AgV2O6 (P-1) was studied in r2SCAN and HSE06, where its ω_LO,max equals 932 cm⁻¹. rhombohedral F6MnZn (R-3) was studied in r2SCAN+U and HSE06, where its ω_LO,max equals 723 cm⁻¹. Within r2SCAN, triclinic mercuric tellurite (P-1) is found to have an ω_LO,max of 737 cm⁻¹. Within r2SCAN+rVV10 and PBEsol+U, orthorhombic BiBrMnSe2 (Pnma) is found to have an ω_LO,max of 228 cm⁻¹. Within r2SCAN, monoclinic As3InO9 (Cc) is found to have an ω_LO,max of 1008 cm⁻¹. Within r2SCAN, hexagonal zinc monoxide (P6_3mc) is found to have an ω_LO,max of 563 cm⁻¹. Experimentally, ZnO (wurtzite, P63mc) has a zone-centre LO phonon of 591 cm⁻¹ (E1, Raman). Within r2SCAN and HSE06, SrGeRuO5 (C2/c) is found to have an ω_LO,max of 867 cm⁻¹. alpha-BaCu2Se2 was studied in r2SCAN, where its ω_LO,max equals 193 cm⁻¹. orthorhombic SiSe2 (Ibam) was studied in r2SCAN and r2SCAN+rVV10, where its ω_LO,max equals 475 cm⁻¹. Within r2SCAN, rhombohedral Bi3O6Y (R-3) is found to have an ω_LO,max of 630 cm⁻¹. Within r2SCAN, SrBiSbO6 (P-31c) is found to have an ω_LO,max of 649 cm⁻¹. CdZnTeSe (I212121) was studied in r2SCAN and r2SCAN+rVV10, where its ω_LO,max equals 218 cm⁻¹. Within r2SCAN, orthorhombic gallium(II) oxide (Immm) is found to have an ω_LO,max of 616 cm⁻¹. Within r2SCAN, monoclinic dilithium carbonate is found to have an ω_LO,max of 1624 cm⁻¹. monoclinic SSc2Se2 (C2/m) was studied in r2SCAN, where its ω_LO,max equals 357 cm⁻¹. Within r2SCAN, tetragonal BeCu2S4Sn (I-42m) is found to have an ω_LO,max of 557 cm⁻¹.